Crystal; Space group; Case; Method; Result
β-gallium oxide; -; Li replacing Ga next to Ti replacing Ga (Li_Ga–Ti_Ga); HSE06; "binding energy (positive if they attract) (Fermi level at the host's own trapped hole's level) 0.00 eV; binding energy (positive if they attract) (Fermi level at mid-gap) 1.29 eV; binding energy (positive if they attract) (Fermi level at the conduction band's bottom) 0.63 eV; binding energy (positive if they attract) (between neutral defects) 3.04 eV"
cubic yttrium oxide; #206; H interstitial next to a H interstitial (H_i–H_i); PBE0; "binding energy (positive if they attract) (H_i(+1) + H_i(+1) → H_i–H_i(+2)) -0.24 eV; binding energy (positive if they attract) (H_i(-1) + H_i(+1) → H_i–H_i(0)) 0.41 eV; binding energy (positive if they attract) (H_i(-1) + H_i(-1) → H_i–H_i(-2)) -0.32 eV"